Simulation summary

[r²SCAN+rVV10] chalcopyrite InGaSb2: isochoric heat capacity (50 K) = 41.2 J/(mol K), isochoric heat capacity (100 K) = 72.4 J/(mol K), isochoric heat capacity (200 K) = 91.2 J/(mol K), isochoric heat capacity (298 K) = 95.6 J/(mol K), isochoric heat capacity (600 K) = 98.8 J/(mol K), isochoric heat capacity (1000 K) = 99.6 J/(mol K)
[DFT-r2SCAN] La2PtAl6Si4 (space group R-3m): energy above hull = 5 meV/atom, cohesive energy = 4.74 eV/atom, states at Fermi level = 0.24 per eV per atom, unenhanced Sommerfeld coefficient = 7.5 mJ/(mol K²), density = 4.60 g/cm³, formation energy with spin-orbit coupling = -0.608 eV/atom
[PBEsol+DMFT] RuPdAlGa (space group Pmmm): electronic heat capacity coefficient γ = 3.020 mJ/(mol K²)
[DFT-PBEsol] Sc3GaN4 (space group Pmmm): lowest optical phonon at the zone centre (negative if imaginary) = 102.0 cm⁻¹, mean linear thermal expansion coefficient at 300 K = 9.664 10⁻⁶/K, mean Grüneisen parameter at 300 K = 2.079, heat capacity at constant pressure at 300 K = 156.88 J/(mol K), entropy at 298.15 K = 138.56 J/(mol K)